Calculated properties

Formula & Symmetry & Case & Functional & Result \\
\hline
Ti₂MoPd intermetallic & Fm3̄m, #225 & (110) surface plane, 11.0 Å film & EV93 & calculated VBM–CBM gap 0.00 eV \\
Sc₆Ni₇Ga₁₆ intermetallic & Fm3̄m, #225 & - & r²SCAN & density 6.87 g cm⁻³; energy above the convex hull of competing phases 76 meV/atom; cohesion energy 4.07 eV/atom; DOS at E_F 0.54 per eV per atom \\
Y₄N₂Te₂Se & C2/m, #12 & - & r²SCAN & V/N 24.3 Å³/atom \\
Ho₂Sb₅ (holmium antimonide) & P2₁/m, #11 & - & r2SCAN+rVV10 & Ho 5d partial density of states at the Fermi level per eV per Ho atom 0.17; Sb 5s partial density of states at the Fermi level per eV per Sb atom 0.029; Sb 5p partial density of states at the Fermi level per eV per Sb atom 0.23 \\